First-principles data

crystal; space group; system; functional; remark; result; expt.
Ba1 N2 V1; No. 64; (021) face, outermost layer VN2, subsurface BaV, from the bulk band edges; DFT (r2SCAN); -; surface ionization potential (IP) 2.95 eV; -
Ag1 Pt3; No. 47; -; DFT (r2SCAN); -; "density of states within about 0.2 eV of the Fermi energy 1.178 states/eV per atom; Fermi velocity averaged over the Fermi surface 3.282 10⁵ m/s; unscreened plasma energy averaged over polarisation directions 5.953 eV; product of resistivity and electron mean free path, averaged over directions 6.885 10⁻¹⁶ Ω m²"; -
N1 O3 Ra2 U1; No. 71; -; DFT (r2SCAN); -; "cohesive energy of the solid 5.85 eV atom⁻¹; crystallographic density D_x 9.18 g/cm^3; formation energy E_f calculated with spin–orbit coupling (SOC) -2.769 eV atom⁻¹"; -
Ga1 Rh2 Sb1 Ta2; No. 122; holes in the valence band; HSE06+SOC; -; "S (300 K, doping 1e+18 cm⁻³) 506 μV K⁻¹; S (300 K, doping 1e+19 cm⁻³) 311 μV K⁻¹; S (300 K, doping 1e+20 cm⁻³) 148 μV K⁻¹; S (300 K, doping 1e+21 cm⁻³) 88 μV K⁻¹"; -
In3 Zr2; No. 83; -; DFT (r2SCAN); -; "principal component of the electric field gradient at the zirconium site -4.92 ×10²¹ V/m²; Zr-site field-gradient asymmetry parameter 0.83; magnitude of e²qQ/h at the Zr site 21.0 MHz; highest NQR transition frequency for Zr 5.70 MHz"; -
Ga3 Ge2 Ni5; No. 63; -; DFT (r2SCAN); -; "second-order elastic constant C11 290 GPa; second-order elastic constant C12 119 GPa; second-order elastic constant C13 105 GPa; second-order elastic constant C22 271 GPa; second-order elastic constant C23 104 GPa; second-order elastic constant C33 250 GPa"; -
o-Mo9Se11; -; -; DFT (r2SCAN); -; formation enthalpy -0.56 eV atom⁻¹; -
Al1 Cu1 Hf1 Ni1; No. 216; -; DFT (LDA); -; "density of states within about 0.2 eV of the Fermi energy 0.418 states/eV per atom; Fermi velocity averaged over the Fermi surface 4.257 10⁵ m/s"; -
Si/Si0.84375Ge0.15625 heterojunction grown on Ge(001); -; -; HSE06+SOC; -; "band offset CBM(Si0.84375Ge0.15625) − CBM(Si) 0.124 eV; band offset VBM(Si) − VBM(Si0.84375Ge0.15625) -0.082 eV; theoretical bandgap of Si 0.469 eV; theoretical bandgap of Si0.84375Ge0.15625 0.510 eV"; -
Co1 Ir1 Ru2 Sc2; No. 12; -; optB86b-vdW; -; "density of states within about 0.4 eV of the Fermi energy 1.012 states/eV per atom; spin polarisation in the vicinity of the Fermi level -14.22 %; maximum local spin moment 0.662 μ_B"; -
As6 Sc1 Y5; No. 12; -; DFT (r2SCAN); -; formation enthalpy -1.76 eV atom⁻¹; -
K2PtBr4; P4/mmm; -; r2SCAN and r2SCAN+rVV10; -; highest longitudinal-optic (LO) polar mode frequency 233 1/cm; -
As1 Ga1 In1 P1; No. 160; ε_biax = -1.5% in the (0001) plane; DFT-PBEsol; -; lowest Γ-point phonon frequency excluding acoustic modes (imaginary reported as negative) 39.78 1/cm; -
N3 W1 Y1; No. 11; -; DFT (r2SCAN); -; "E above hull 36 meV per atom; cohesive energy of the solid 6.48 eV atom⁻¹; crystallographic density D_x 6.69 g/cm^3; formation energy E_f calculated with spin–orbit coupling (SOC) -1.176 eV atom⁻¹"; -
indium(III) telluride (In2Te3); No. 44; -; r2SCAN+rVV10; -; "bulk modulus divided by modulus of rigidity 1.81; compressional wave velocity 2.77 km s⁻¹; transverse sound velocity 1.56 km s⁻¹; average sound velocity 1.74 km s⁻¹; Debye characteristic temperature 156 K; κ_ph,min 0.30 W/m·K"; "In2Te3 (F-43m): longitudinal speed of sound = 2.56 km/s; In2Te3 (α, F-43m): Debye temperature = 159 K (polycrystal, from elastic constants, sound velocities)"
Co3 Ni1 Ru3; No. 107; (001)-plane biaxial strain: -4.5%, cell clamped out of plane; DFT (r2SCAN); doubtful; "spin polarisation in the vicinity of the Fermi level -14.10 %; energy difference ΔE with respect to the unstrained lattice 79.40 meV per atom; average in-plane stress (tensile positive) -27.00 GPa"; -
Al1 Be2 Li1 Te4; No. 121; -; r2SCAN+rVV10; -; "average QTAIM charge of Li 0.86 e; average QTAIM charge of Be 1.55 e; average QTAIM charge of Al 2.01 e; average QTAIM charge of Te -1.49 e"; -
beta-tantalum oxynitride; -; -; hybrid DFT (HSE06); -; theoretical band gap E_g 3.13 eV; band gap = 2.5 eV (approximate value)
CaMgW2O8; P21/c; -; r2SCAN+U ΔSCF, scaled to measurement; -; estimated E_abs (Ce³⁺, lowest 4f→5d) 3.66 eV; -
magnesium germanium arsenide (MgGeAs2); No. 122; Cu on the Mg site (CuMg), on 1 of 8 sublattice sites; hybrid DFT (HSE06); doubtful: it includes the strain energy of another functional's geometry; substitutional energy 1.95 eV; -
P2/c YTaO4(001) on I4/mmm Ba2ZrO4(110); -; -; r2SCAN+rVV10 with HSE06 band edges; -; "band offset VBM(YTaO4) − VBM(Ba2ZrO4) -0.693 eV; band offset CBM(YTaO4) − CBM(Ba2ZrO4) 0.330 eV"; -
Cmc2_1 Ge2ON2(110) covered by Pm-3m Ni3Ge(110); -; -; r2SCAN+rVV10; -; "shortest distance across the interface 1.82 angstrom; interface dipole (ID) -1.38 eV"; -
Al1 Ni15 Ti4; No. 123; -; DFT (r2SCAN); -; "number of 3d electrons per titanium atom in filled states 3.0; occupied Ti 3d band center relative to the Fermi level -2.86 eV; number of 3d electrons per nickel atom in filled states 8.9; occupied Ni 3d band center relative to the Fermi level -2.14 eV; number of 3p electrons per aluminum atom in filled states 2.5; occupied Al 3p band center relative to the Fermi level -4.27 eV"; -
CsCaNpCl6; P-31c; -; r2SCAN+U; -; magnetization M 0.44 μB/atom; -